Simulation summary

Mg2Zn3S4Se (space group R3m) / PET-MAD-S 1.6 (machine-learned potential) / unit cell volume (hexagonal axes): 643.9 Å³ / number of formula units Z: 3 / volume per atom: 21.46 Å³
AgMg2AlS4 (space group I-4, no. 82) / r2SCAN meta-GGA / volume of the conventional unit cell (16 atoms): 351.4 Å³
Mg3Y3Hg3Tl2In (space group Imm2) / PET-MAD-S 1.6 (machine-learned potential) / cell volume: 568.8 Å³ / number of atoms in the cell: 24 / volume per atom: 23.70 Å³
α-Zr / DFT (PBEsol) / unit cell volume (2 atoms): 44.97 Å³
BaPt2Al (space group Pmmn, no. 59) / r2SCAN meta-GGA / unit cell volume (Z = 2): 189.9 Å³
Hf4ZnInN2 (space group P-6m2, no. 187) / r2SCAN meta-GGA / cell volume: 128.9 Å³ / number of formula units Z: 1
CaCrTi(PO4)3 (space group R3c) / r2SCAN+U / cell volume (hexagonal axes): 1368 Å³ / number of atoms in the cell: 108
SrGaAlTe4 (space group P4/nbm, no. 125) / PBEsol+D3(BJ) / cell volume V (14 atoms): 418.7 Å³ / volume per atom: 29.91 Å³
spinel ZnV2O4 / r2SCAN meta-GGA / cell volume: 585.2 Å³ / number of atoms in the cell: 56
Co4Fe8V3O18(PO4)3 (space group C2, no. 5) / r2SCAN+U / unit cell volume (Z = 2): 1115 Å³ / volume per atom: 11.61 Å³
SrZn2As2 (space group P-3m1, no. 164) / PET-OMAD-S (machine-learned potential) / unit cell volume (5 atoms): 109.1 Å³
ordered Ge0.5Sn0.5O (space group P2_1/m, no. 11) / DFT-LDA / conventional cell volume: 120.7 Å³ / number of atoms in the cell: 8 / volume per atom: 15.09 Å³
Cs4Ni3PtO8 (space group Amm2, no. 38) / r2SCAN meta-GGA / cell volume: 721.6 Å³ / number of formula units Z: 2
Ag3In2Ge (space group P6/mmm) / DFT-LDA / unit cell volume (Z = 1): 124.7 Å³
Sr3Zn2Bi4 (space group C2/m, no. 12) / r2SCAN+rVV10 / cell volume V (18 atoms): 562.1 Å³
AlB2-type MoB2 / r2SCAN meta-GGA / volume of the unit cell: 26.27 Å³ / number of formula units Z: 1
ScInGa2N4 (space group P4/mmm, no. 123) / DFT (PBEsol) / cell volume V: 86.86 Å³ / number of formula units Z: 1
ZrNb2Pt (space group Ama2, no. 40) / DFT (PBEsol) / unit cell volume: 282.9 Å³ / number of atoms in the cell: 16
AlNbI8 (space group Cmcm, no. 63) / r2SCAN+rVV10 / unit-cell volume: 1606 Å³ / number of formula units Z: 4 / volume per atom: 40.15 Å³
η-AuSn4 (space group Ccce, no. 68) / vdW-DF / unit cell volume: 571.5 Å³ / number of formula units Z: 4 / volume per atom: 28.58 Å³
ordered Hf0.5Zr0.5O2 (space group Pc, no. 7) / DFT (PBEsol) / cell volume V: 138.0 Å³ / number of atoms in the cell: 12
LiGaCl4 (space group I-4, no. 82) / r2SCAN+rVV10 / unit-cell volume (12 atoms): 298.8 Å³
LuAgTeSe (space group P2/m, no. 10) / r2SCAN meta-GGA / cell volume: 208.2 Å³ / number of atoms in the cell: 8
TaAu2Ga (space group Cmmm, no. 65) / r2SCAN meta-GGA / unit cell volume (8 atoms): 136.6 Å³
Ti2In12N (space group P-3m1, no. 164) / r2SCAN+rVV10 / unit cell volume (15 atoms): 334.5 Å³ / volume per atom: 22.30 Å³
As2O3 (space group P2/c, no. 13) / DFT (PBE) / volume of the conventional unit cell (20 atoms): 292.4 Å³ / volume per atom: 14.62 Å³
ZnSnAs2 (space group R3m, no. 160) / vdW-DF-C09 / unit cell volume (hexagonal axes): 305.8 Å³ / number of formula units Z: 3
MgZr4N5 (space group I4/m, no. 87) / DFT-LDA / unit cell volume (Z = 2): 226.0 Å³ / volume per atom: 11.30 Å³
LiNiN (space group P-6m2, no. 187) / DFT (PBE) / cell volume V: 39.09 Å³ / number of atoms in the cell: 3 / volume per atom: 13.03 Å³
2H-Si / PW91 / volume of the conventional unit cell: 81.82 Å³ / number of atoms in the cell: 4
Hf12N15H (space group R3, no. 146) / r2SCANh / unit cell volume (hexagonal axes): 912.2 Å³ / number of atoms in the cell: 84 / volume per atom: 10.86 Å³
Na3VB6O13 (space group P2_12_12_1, no. 19) / DFT (PBE) (remark: it relaxed far from the starting structure) / cell volume V: 1035 Å³ / number of atoms in the cell: 92